Calculated properties

According to r²SCAN, Ag1 Au4 Ca3 in P4/mmm (remark: metallic, and in good metals electrons carry most of the heat) has a bulk over shear modulus of 3.05, a longitudinal sound speed of 3.08 km/s, a transverse sound speed of 1.47 km/s, a mean sound speed of 1.66 km/s, a Debye temperature of 176 K and a minimum lattice thermal conductivity of 0.43 W/(m K).
According to HSE06+SOC, electrons in BaZrO3 in I4/mcm has a Seebeck coefficient at 300 K (doping 1e+18 per cm³) of -517 μV/K, a Seebeck coefficient at 300 K (doping 1e+19 per cm³) of -323 μV/K, a Seebeck coefficient at 300 K (doping 1e+20 per cm³) of -153 μV/K and a Seebeck coefficient at 300 K (doping 1e+21 per cm³) of -47 μV/K.
At the r²SCAN level, Ba3 Ge4 Pd2 in C2/m shows an electrons per atom (filled shells, Ge 4p) of 3.2 and a band centre from the Fermi level (filled shells, Ge 4p) of -2.30 eV.
According to r²SCAN, B2 Ru5 Sn1 Ta2 in P4/mbm has a colour CIELAB (L*) of 77, a colour CIELAB (a*) of 1, a colour CIELAB (b*) of 0.00 and a colour CIELAB (C*) of 1.